Simulation summary

When MoRu7 (space group No. 187) is calculated with r2SCAN meta-GGA, the spread of the SC gap Δ(k) over the FS (r2SCAN, incl. any SOC correction) is 45 %, the r2SCAN London penetration depth λ_L in the clean limit, including any SOC correction is 40 nm, the ξ_0 (clean limit, r2SCAN + any SOC correction) is 170 nm, the λ⟨ω²⟩ (r2SCAN, with any SOC correction) is 309 meV², the logarithmic average phonon frequency ω_log in r2SCAN, including any spin-orbit correction is 23.0 meV and the depairing current density J_d of the defect-free crystal is 38 MA/cm².